Computed values

1. orthorhombic CdSnSe$_2$ (space group Pmmn): optPBE-vdW unit cell volume 241.4 Å³, number of formula units Z 2
2. tetragonal Ni$_2$PtCo$_9$ (space group P4/mmm): PBEsol cell volume 130.0 Å³, number of atoms in the cell 12
3. tetragonal Sc$_8$TeS$_3$ (space group I4mm): r2SCAN unit cell volume (24 atoms) 525.1 Å³
4. Pd2Co8Ni (space group C2/m): PBEsol volume of the unit cell 248.0 Å³, number of atoms in the cell 22
5. Ga3As2Sb (space group P31m): PBEsol volume of the conventional unit cell 294.6 Å³, number of formula units Z 2
6. trigonal Al$_6$Cu$_2$AgPt (space group P3m1): EAM (force field) cell volume V 167.3 Å³, number of atoms in the cell 10
7. tetragonal SnGaYBr$_6$ (space group P4$_2$nm): r2SCAN+rVV10 cell volume V (18 atoms) 626.0 Å³
8. hexagonal MoSSe (space group P6$_3$mc): GFN1-xTB (tight binding) (remark: doubtful: it relaxed to a cell whose proportions differ from the given one's by over 8%) unit cell volume 113.4 Å³, number of atoms in the cell 6
9. tetragonal Cu$_4$HfY (space group P4/mmm): PET-OMAD-S (machine-learned potential) conventional cell volume 94.21 Å³, number of formula units Z 1, volume per atom 15.70 Å³
10. Na3H6TaO7 (space group R3): PBE cell volume V (hexagonal axes, 51 atoms) 528.4 Å³
11. Sn2Ge5Pb (space group R3m): PBEsol volume of the conventional unit cell (hexagonal axes, 24 atoms) 667.7 Å³, volume per atom 27.82 Å³
12. rhombohedral VNbC$_2$ (space group R$\bar{3}$m): MACE-MPA-0 (machine-learned potential) conventional cell volume (hexagonal axes) 123.1 Å³, number of atoms in the cell 12
13. tetragonal Al$_3$NiPt$_2$ (space group I$\bar{4}$2d): PBEsol volume of the conventional unit cell 392.7 Å³, number of atoms in the cell 24, volume per atom 16.36 Å³
14. tetragonal titanium phosphide (TiP) (space group I4$_1$md): r2SCAN cell volume (Z = 4) 125.2 Å³, volume per atom 15.65 Å³
15. KAg2RuBr8 (space group P-1): r2SCAN+rVV10 volume of the unit cell 336.1 Å³, number of formula units Z 1
16. triclinic Sr$_2$Se$_3$ (space group P$\bar{1}$): r2SCAN+rVV10 volume of the unit cell (5 atoms) 148.4 Å³